Calculations on Sr3MoO6 (space group P-31c) with DFT-r2SCAN yield a cell volume V of 326.6 Å³, a number of formula units Z of 2 and a volume per atom of 16.33 Å³. Calculations on beta-brass (CuZn) with rVV10 yield a unit cell volume (2 atoms) of 26.56 Å³ and a volume per atom of 13.28 Å³. Calculations on Cs2KLa3TeSe5 (space group Cm, No. 8) with DFT-PBEsol yield a unit-cell volume (24 atoms) of 841.3 Å³. With rVV10, we obtain for GeBiSb3Se7 (space group P3m1) a conventional cell volume of 333.6 Å³ and a number of atoms in the cell of 12. With rev-vdW-DF2, we obtain for Sn2SSe (space group R-3m) a volume of the unit cell (hexagonal axes) of 324.6 Å³ and a number of formula units Z of 3. Calculations on TiAu5 (space group Cmmm, No. 65) with EAM (force field) yield a unit cell volume of 208.1 Å³ and a number of atoms in the cell of 12. Calculations on Co3In2Ge (space group Cmmm, No. 65) with DFT-PBEsol yield a conventional cell volume (Z = 2) of 164.4 Å³. Calculations on cesium hexachlorotantalate (space group C2/m, No. 12) with vdW-DF-C09 (remark: doubtful: it relaxed to a cell whose proportions differ from the given one's by over 8%) yield a unit cell volume of 454.3 Å³ and a number of atoms in the cell of 16. Calculations on CrGa (space group P213, No. 198) with MACE-MPA-0 (machine-learned potential) (remark: not the ground state) yield a unit cell volume (8 atoms) of 116.1 Å³. With SevenNet-l3i5 (machine-learned potential), we obtain for Mn5Os (space group P1, No. 1) a unit cell volume of 69.56 Å³ and a number of atoms in the cell of 6. Calculations on Hf4AlGeC2 (space group P-6m2, No. 187) with AM05 yield a volume of the unit cell (8 atoms) of 126.6 Å³. Calculations on V2Cu5Pd (space group P-4m2, No. 115) with DFT (LDA) yield a cell volume (8 atoms) of 94.56 Å³.